Computed values

CoRuIr (Imm2, orthorhombic) by r2SCAN -> real part of the relative permittivity at 633 nm -17, imaginary part of the dielectric function at 633 nm 47
Sr₃GaAlGe₂ (Imm2, orthorhombic) by r2SCAN -> real part of the relative permittivity at 633 nm 11, imaginary part of the dielectric function at 633 nm 14
Y₂Cu₃AgAl₄ (P4̄m2, tetragonal) by r2SCAN -> real part of the relative permittivity at 633 nm -8.2, imaginary part of the dielectric function at 633 nm 8.2
Ba₂La₂Sb₂O (I4/mmm, tetragonal) by r2SCAN+rVV10 -> real part of the relative permittivity at 633 nm 8.0, imaginary part of the dielectric function at 633 nm 4.4